DFT results

monoclinic Pb2TeO5 (space group C2/c) (for T = 300 K) was studied in DFT (r2SCAN), where its κ_lat equals 1.4 W/(m K), its lattice thermal conductivity without isotope scattering equals 1.4 W/(m K), its phonon thermal conductivity κph in grains of size 100 nm equals 1.2 W/(m K), its lattice thermal diffusivity equals 0.61 mm²/s, its isochoric heat capacity Cv equals 2.27 MJ/(m³ K) and its heat-capacity-weighted anharmonic linewidth (% of frequency) equals 5.2. orthorhombic Fe3Pd4Pt (space group Pmma) was studied in DFT (r2SCAN), where its volume equals 14 Å3/atom. Within r2SCAN with spin–orbit coupling, tetragonal Ti5Fe4Pt (space group P4/mmm) is found to have a magnetic anisotropy energy density of 0.27 MJ/m³, a MAE of 0.058 meV per magnetic atom and a spin magnetization of 0.18 T. Within r2SCAN+U, orthorhombic NiTi2O5 (space group Cmcm) (remark: without LO-TO splitting) is found to have an ω_max(Γ) of 789 cm^-1.